Task: estimate the r2SCAN+rVV10 with HSE06 band edges result for N incorporated on the S sublattice (N_{S}) in Ba2P2S6 (space group P21/c) (Wyckoff position 4e at (0.14, 0.21, 0.96)).
Answer: E_ZPL (electron capture, initial charge 0) 2.98 eV, d_FC (electron capture, initial charge state 0) 1.01 eV, average vibrational quantum for electron capture by a centre of charge 0 44 meV, classical barrier for nonradiative electron capture in the 0 charge state 0.95 eV, PL band maximum ħω_max for radiative capture of a CBM electron in charge state 0 1.96 eV and emission linewidth at 300 K for electron capture by the 0 charge state 0.60 eV

Task: estimate the r2SCAN+rVV10 with HSE06 band edges result for Mg vacancy in BaMgTe2 (space group Pnma).
Answer: E_ZPL (electron capture, initial charge -1) 1.30 eV